Calculated properties

- CoPtCu4 (P-3m1), (10-10) surface, slab thickness = 6.7 Å: PBEsol+DMFT Sommerfeld coefficient γ 50.256 mJ/(mol K²)
- Zr4Ir3Co (Pm): PBEsol+DMFT Sommerfeld coefficient γ 12.088 mJ/(mol K²)